Crystal & Symmetry & System & Method & Remark & Result \\
\hline
Ti4Ni15Pd & P4/mmm & - & DFT-r2SCAN & - & E_form -0.3 eV/atom \\
Sc4MoAl3 & I4/mmm, No. 139 & Ti incorporated on the Sc sublattice, 12.5% Ti doping & TM & doubtful: the average over energy may be far from the value at the Fermi level itself, and can even change the other way & electronic density of states near the Fermi level (within about 0.4 eV) 0.529 states/eV per atom \\
Sr4Mn3O10 & Cmce, No. 64 & - & r2SCAN+U & - & electron m* (∥ c) 8.9 m_e; electron effective mass m_e* along the a direction 9.8 m_e \\
RbKCaH4 & I4mm & - & DFT-r2SCAN & - & E_form -0.4 eV/atom \\